HSE06 predicts that orthorhombic NaPdSnO₄ (Imma) has a calculated band gap of 2.05 eV.